Calculated properties

crystal & symmetry & theory & binding energy of the lowest direct exciton [eV] & energy of the lowest bright exciton [eV] & refractive index at 589 nm with excitons \\
\hline
scandium orthovanadate (ScVO₄) & P2/c & HSE06+BSE & 0.688 & 2.822 & 2.558 \\
calcium silicofluoride (CaSiF₆) & R3̄ & HSE06+BSE & 2.167 & 8.598 & 1.441 \\